BEEF-vdW predicts that tetragonal Cd₃Pd [I4/mmm] has a volume of the conventional unit cell of 160.2 Å³ and a number of formula units Z of 2.

vdW-DF3-opt2 predicts that Sn2BO3Br [P321] has a conventional cell volume (Z = 1) of 135.6 Å³ and a volume per atom of 19.37 Å³.